* AlN (aluminium nitride) in Fm3̄m: r2SCAN+D3(BJ) volume of the unit cell (8 atoms) 65.48 Å³, volume per atom 8.184 Å³
* D-type dierbium trisulfide: rVV10 volume of the unit cell 707.7 Å³, number of formula units Z 6
* AlH₃ (aluminum trihydride) in Pnnm: PBE volume of the unit cell (Z = 6) 235.6 Å³
* Ca₂NF (calcium nitride fluoride) in I4₁/amd: PET-MAD-S 1.6 (machine-learned potential) volume of the unit cell 246.2 Å³, number of formula units Z 4, volume per atom 15.39 Å³
* Li4Sn in P213: r2SCAN+rVV10 volume of the unit cell (20 atoms) 376.2 Å³, volume per atom 18.81 Å³
* LaCo2Al3 in P6/mmm: r²SCAN volume of the unit cell 102.5 Å³, number of atoms in the cell 6
* PbTcO3 in Fd-3m: r²SCAN volume of the unit cell (80 atoms) 1116 Å³, volume per atom 13.95 Å³
* NiCuSb₂ in P3̄m1: PET-OMAD-S (machine-learned potential) volume of the unit cell 71.59 Å³, number of atoms in the cell 4, volume per atom 17.90 Å³
* InAl₇N₅AsP₂ in Pm: HSE06 volume of the unit cell (Z = 1) 230.9 Å³
* Li₃Ti₄Cr₂O₁₃ in C2/m: PBE+U volume of the unit cell 518.3 Å³, number of formula units Z 2
* Cu₂SiS₂Te in Imm2: HSE06 volume of the unit cell (12 atoms) 246.4 Å³
* Sr3Hf2O7 in Ccce: r²SCAN volume of the unit cell 698.4 Å³, number of atoms in the cell 48